Calculated properties

Within DFT-r2SCAN, Au3Ca2Zn (Cm) is found to have a R at λ = 450 nm of 62 %, a R at λ = 550 nm of 51 %, a R at λ = 633 nm of 50 % and a R at λ = 650 nm of 50 %. Within DFT-r2SCAN, Ag3Ca2GaGe4 (P-4m2) is found to have a R at λ = 450 nm of 53 %, a R at λ = 550 nm of 49 %, a R at λ = 633 nm of 50 % and a R at λ = 650 nm of 51 %. Within DFT-r2SCAN, GaInMg4Pt2 (P-6m2) is found to have a R at λ = 450 nm of 47 %, a R at λ = 550 nm of 55 %, a R at λ = 633 nm of 52 % and a R at λ = 650 nm of 52 %. As3P2SY6 (C2/m) was studied in DFT-r2SCAN, where its R at λ = 450 nm equals 33 %, its R at λ = 550 nm equals 34 %, its R at λ = 633 nm equals 33 % and its R at λ = 650 nm equals 33 %. Al3CaZn (I4mm) was studied in DFT-r2SCAN, where its R at λ = 450 nm equals 61 %, its R at λ = 550 nm equals 59 %, its R at λ = 633 nm equals 57 % and its R at λ = 650 nm equals 57 %. Within DFT-r2SCAN, Cu2ZnZr (P63/mmc) is found to have a R at λ = 450 nm of 47 %, a R at λ = 550 nm of 49 %, a R at λ = 633 nm of 44 % and a R at λ = 650 nm of 43 %. Within DFT-r2SCAN, CCo2Sc2Si2 (C2/m) is found to have a R at λ = 450 nm of 46 %, a R at λ = 550 nm of 45 %, a R at λ = 633 nm of 46 % and a R at λ = 650 nm of 45 %. Within DFT-r2SCAN, AgAu4CaMg2 (R-3m) is found to have a R at λ = 450 nm of 66 %, a R at λ = 550 nm of 76 %, a R at λ = 633 nm of 77 % and a R at λ = 650 nm of 77 %. AuNb4 (Fmmm) was studied in DFT-r2SCAN, where its R at λ = 450 nm equals 56 %, its R at λ = 550 nm equals 58 %, its R at λ = 633 nm equals 64 % and its R at λ = 650 nm equals 65 %. SrAu4GaAl8 (P4mm) was studied in DFT-r2SCAN, where its R at λ = 450 nm equals 44 %, its R at λ = 550 nm equals 33 %, its R at λ = 633 nm equals 51 % and its R at λ = 650 nm equals 56 %. Within DFT-r2SCAN, Sc4ZrRh5 (P4/mmm) is found to have a R at λ = 450 nm of 31 %, a R at λ = 550 nm of 43 %, a R at λ = 633 nm of 55 % and a R at λ = 650 nm of 56 %. Within DFT-r2SCAN, Fe3NiY2 (R-3m) is found to have a R at λ = 450 nm of 52 %, a R at λ = 550 nm of 54 %, a R at λ = 633 nm of 59 % and a R at λ = 650 nm of 60 %. YAuSi2 (P21/m) was studied in DFT-r2SCAN, where its R at λ = 450 nm equals 52 %, its R at λ = 550 nm equals 55 %, its R at λ = 633 nm equals 56 % and its R at λ = 650 nm equals 56 %. AlAu2BaSe4 (I222) was studied in r2SCAN+rVV10, where its R at λ = 450 nm equals 24 %, its R at λ = 550 nm equals 23 %, its R at λ = 633 nm equals 19 % and its R at λ = 650 nm equals 19 %. Within DFT-r2SCAN, PdTcZr2 (Fm-3m) is found to have a R at λ = 450 nm of 48 %, a R at λ = 550 nm of 52 %, a R at λ = 633 nm of 58 % and a R at λ = 650 nm of 58 %. InTiZn2 (P4/mmm) was studied in DFT-r2SCAN, where its R at λ = 450 nm equals 36 %, its R at λ = 550 nm equals 50 %, its R at λ = 633 nm equals 52 % and its R at λ = 650 nm equals 52 %. GePrSc (I4/mmm) was studied in DFT-r2SCAN, where its R at λ = 450 nm equals 46 %, its R at λ = 550 nm equals 46 %, its R at λ = 633 nm equals 50 % and its R at λ = 650 nm equals 50 %. Sn3TeSe8 (R-3m) was studied in r2SCAN+rVV10, where its R at λ = 450 nm equals 42 %, its R at λ = 550 nm equals 37 %, its R at λ = 633 nm equals 35 % and its R at λ = 650 nm equals 35 %. AmCl6Cs2Cu (Fm-3m) was studied in r2SCAN+rVV10, where its R at λ = 450 nm equals 10 %, its R at λ = 550 nm equals 9 %, its R at λ = 633 nm equals 8 % and its R at λ = 650 nm equals 7 %. MnNiRh2 (P4/mmm) was studied in DFT-r2SCAN, where its R at λ = 450 nm equals 66 %, its R at λ = 550 nm equals 65 %, its R at λ = 633 nm equals 69 % and its R at λ = 650 nm equals 70 %. Within DFT-r2SCAN, ZrRh2Zn (Fm-3m) is found to have a R at λ = 450 nm of 49 %, a R at λ = 550 nm of 33 %, a R at λ = 633 nm of 54 % and a R at λ = 650 nm of 57 %. Within DFT-r2SCAN, Sc2Mg3Al2 (Cmmm) is found to have a R at λ = 450 nm of 66 %, a R at λ = 550 nm of 67 %, a R at λ = 633 nm of 69 % and a R at λ = 650 nm of 68 %. Within r2SCAN+rVV10, BiInSn2Te4 (I-4m2) is found to have a R at λ = 450 nm of 70 %, a R at λ = 550 nm of 68 %, a R at λ = 633 nm of 68 % and a R at λ = 650 nm of 68 %. P2TiW (Imm2) was studied in DFT-r2SCAN, where its R at λ = 450 nm equals 47 %, its R at λ = 550 nm equals 51 %, its R at λ = 633 nm equals 51 % and its R at λ = 650 nm equals 51 %.